Q: What does r2SCAN+rVV10 and HSE06 give for KGdS2 in R-3m?
A: The max. polar LO freq. is 302 cm^-1.

Q: What does r2SCAN+U and HSE06 give for HgV2(P2O7)2 in P-1?
A: The max. polar LO freq. is 1311 cm^-1.

Task: estimate the r2SCAN and r2SCAN+rVV10 result for Ga₂SrSe₂S₂ in Cccm.
Answer: max. polar LO freq. 373 cm^-1

Q: What does r2SCAN meta-GGA give for Sn₂MgF₆ in P2₁/c?
A: The max. polar LO freq. is 532 cm^-1.

Q: What does r2SCAN and r2SCAN+rVV10 give for Sr₂Sb₂O₂Te₃ in C2/m?
A: The max. polar LO freq. is 592 cm^-1.

Q: What does r2SCAN meta-GGA give for Sr2NdBiO6 in P21/c?
A: The max. polar LO freq. is 626 cm^-1.

Task: estimate the r2SCAN meta-GGA result for lead titanate in P2/c.
Answer: max. polar LO freq. 915 cm^-1

Q: What does r2SCAN meta-GGA give for BaBiO(BO3) in C2/m?
A: The max. polar LO freq. is 1355 cm^-1.